K2Tl2SnBr6 in C2/m, Mössbauer hyperfine parameters of 119Sn by r2SCAN+rVV10 → isomer shift against CaSnO3 or SnO2 (Sn) 4.21 mm/s, quadrupole splitting (Sn) -0.05 mm/s, field gradient Vzz (Sn) 0.62 ×10²¹ V/m², field gradient's asymmetry (Sn) 0.39
Ag14ZnSn in Amm2, 119Sn Mössbauer spectrum by r2SCAN meta-GGA → isomer shift against CaSnO3 or SnO2 (Sn) 2.05 mm/s, quadrupole splitting (Sn) 0.13 mm/s
Zr2TiSnO8 in P2, Mössbauer hyperfine parameters of 119Sn by r2SCAN meta-GGA → isomer shift against CaSnO3 or SnO2 (Sn) 0.10 mm/s, quadrupole splitting (Sn) 0.49 mm/s, field gradient Vzz (Sn) -5.89 ×10²¹ V/m², field gradient's asymmetry (Sn) 0.09
LiSn2IBr4 in C2/m, Mössbauer hyperfine parameters of 119Sn by r2SCAN+rVV10 → isomer shift against CaSnO3 or SnO2 (Sn) 4.09 mm/s, quadrupole splitting (Sn) -0.54 mm/s, field gradient Vzz (Sn) 6.37 ×10²¹ V/m², field gradient's asymmetry (Sn) 0.44
Ru2ZnSn in Fm-3m, Mössbauer hyperfine parameters of 119Sn by r2SCAN meta-GGA → isomer shift against CaSnO3 or SnO2 (Sn) 1.22 mm/s, quadrupole splitting (Sn) 0.00 mm/s
LaMg2Au2Sn2 in R-3m, Mössbauer hyperfine parameters of 119Sn by r2SCAN meta-GGA → isomer shift against CaSnO3 or SnO2 (Sn) 1.89 mm/s, quadrupole splitting (Sn) -0.03 mm/s
SrIrSn2Ge in I4mm, 119Sn Mössbauer spectrum by r2SCAN meta-GGA → isomer shift against CaSnO3 or SnO2 (Sn) 2.05 mm/s, quadrupole splitting (Sn) -2.24 mm/s, field gradient Vzz (Sn) 27.0 ×10²¹ V/m², field gradient's asymmetry (Sn) 0.12
Ba3Sn2O7 in Cmmm, Mössbauer hyperfine parameters of 119Sn by r2SCAN+rVV10 → isomer shift against CaSnO3 or SnO2 (Sn) 0.12 mm/s, quadrupole splitting (Sn) -0.50 mm/s, field gradient Vzz (Sn) 5.40 ×10²¹ V/m², field gradient's asymmetry (Sn) 0.85